Simulation summary

DFT-r2SCAN gives orthorhombic Ca2Si (Pnma) a volume of the conventional unit cell of 330.5 Å³ and a number of formula units Z of 4.

PET-MAD-S 1.6 (machine-learned potential) predicts that SrCa3Hf4Sb8 (R-3m) has a volume of the conventional unit cell (hexagonal axes) of 1361 Å³, a number of formula units Z of 3 and a volume per atom of 28.35 Å³.